Computed values

## Ga3AlPBi3 in Pmm2, No. 25
PET-MAD-S 1.6 (machine-learned potential) results
unit cell volume (8 atoms): 229.5 Å³

## Hf5ZrC2N4 in P-3m1, No. 164
DFT (PBEsol) results
unit cell volume: 140.7 Å³
number of formula units Z: 1

## Li2Sr2BrCl5 in P1
DFT (PBEsol) results
unit cell volume: 246.9 Å³
number of atoms in the cell: 10

## CaMgNi3B in P6/mmm
r2SCAN meta-GGA results
unit cell volume: 165.4 Å³
number of atoms in the cell: 12

## trigonal Te in P3121
SevenNet-0+D3(BJ) (machine-learned potential) results
remark: doubtful
unit cell volume (3 atoms): 93.02 Å³

## HgCu4S5 in I-4, No. 82
SevenNet-0 (machine-learned potential) results
unit cell volume: 383.5 Å³
number of formula units Z: 2
volume per atom: 19.17 Å³

## Zr4Ga2S in C2/m, No. 12
r2SCAN meta-GGA results
unit cell volume: 273.0 Å³
number of formula units Z: 2

## MnTh2N3 in Immm, No. 71
r2SCAN+rVV10 results
unit cell volume (12 atoms): 171.8 Å³
volume per atom: 14.32 Å³